First-principles data

When a statistically disordered mixed crystal of ZnTa₀.₅Sb₁.₅O₆ in P4₂/mnm is calculated with r2SCAN meta-GGA, the E_form is -1.90 eV/atom.
We ran HSE06 hybrid DFT on ZnBeSe2 in I-42d and found that its E_form is -0.89 eV/atom.